Computed values

At the LDA level, Mg2Zn4GeO8 (space group I4/mmm) (remark: doubtful: it includes the strain energy of another functional's geometry) shows an energy of mixing from Mg6GeO8 and Zn6GeO8 in the Fm-3m structure of -6.447 meV/atom.